DFT results

compound  space group  system  theory  remark  result
BiS2Tl  R-3m  n-type conduction  r2SCAN + spin-orbit coupling  The undoped crystal's own electrons and holes change the coefficient by 10 μV/K or more up to 10¹⁹ per cm³ at 600 K and up to 10¹⁹ at 900 K, and the second set's often at heavier doping and lower temperature too. Those values hang on the gap, and on giving electrons and holes the same relaxation time. r2SCAN usually makes a gap too narrow. HSE06 gives these bands a gap of 0.27 eV  highest power factor over relaxation time (with a coefficient of at least 100 microvolt per K, 300 K) 1.9 ×10¹⁰ W/(m K² s); highest power factor over relaxation time (with a coefficient of at least 100 microvolt per K, 600 K) 18 ×10¹⁰ W/(m K² s); highest power factor over relaxation time (with a coefficient of at least 100 microvolt per K, 900 K) 41 ×10¹⁰ W/(m K² s)
Cl6NaRb2Sb  P2_1/c  -  r2SCAN+rVV10  -  energy above hull 9 meV/atom; cohesive energy 3.17 eV/atom; density 3.02 g/cm³; formation energy with spin-orbit coupling -1.816 eV/atom
HfO4Sn  P2/c  wavelength: 193, thickness: 2000, diameter: 80, bias: 5, gap: HSE06, bands: semilocal  a photodiode's simulation (drift-diffusion, with HSE06's gap and AMSET on r2SCAN's bands)  -  photodiode bandwidth 5.57 GHz; quantum efficiency at 193 nm 100 %; bandwidth-efficiency product 5.57 GHz; saturation current density 732.8 A/cm²
NbO3Ra  P6_3/mmc  -  r2SCAN meta-GGA  -  least plasma energy over polarisations 1.71 eV; ratio of the second-greatest to the greatest of the three principal plasma energies 1; share of sunlight that a flat surface absorbs 67 %; transmittance of daylight through a film 10 nm thick 92 %; plasmonic quality −ε1/ε2 at 633 nm 0.00; reflectance at 633 nm 10 %